ordered IrGe0.5Si0.5 (P4/mmm) / PET-OMat-S (machine-learned potential) / unit cell volume: 57.80 Å³ / number of atoms in the cell: 4 / volume per atom: 14.45 Å³
Zr3Se4 (Cmmm) / GGA-PBEsol / unit cell volume (14 atoms): 300.9 Å³
In2SbCl (P-6m2) / rev-vdW-DF2 / unit cell volume: 255.4 Å³ / number of atoms in the cell: 8
Pd6TlBBi (P-6) / r²SCAN / unit cell volume (Z = 1): 145.8 Å³